Q: What does r2SCAN give for NaAl(SeO4)2 (C2/m, No. 12)?
A: The cell volume per atom is 13 Å3/atom.

Task: estimate the r2SCAN result for K3PuSi2O7 (Cmcm, No. 63).
Answer: cell volume per atom 16 Å3/atom